DFT results

crystal, space group, theory, result
YMnSbO, P4/nmm, r2SCAN+rVV10, crystal density 6.07 g/cm^3; formation energy ΔE_cp relative to the most competing phases -20 meV atom⁻¹; cohesion energy 5.33 eV per atom
ordered In0.4Ga0.6, "I4mm, No. 107", "a learned potential, harmonic, on a structure that the potential relaxed and DFT didn't", "lowest Γ-point optical phonon frequency from a machine-learned potential (negative if imaginary) -35 cm⁻¹; MLIP highest zone-center phonon frequency without the non-analytical correction 201 cm⁻¹; MLIP-predicted frequency of the softest cell-doubling mode (negative for an unstable mode) -17 cm⁻¹; imaginary soft-mode frequency from an ML potential (most negative value, 0 if none) -35 cm⁻¹; upper limit of the phonon spectrum predicted by an ML potential 217 cm⁻¹"
CaLi, "Pm-3m, No. 221", r2SCAN, ρ(300 K) 5.6 μΩ-cm
GeBiSb3Te7, P3m1, rev-vdW-DF2, lattice parameter along the a axis 4.325 Å; length of lattice vector c 23.75 Å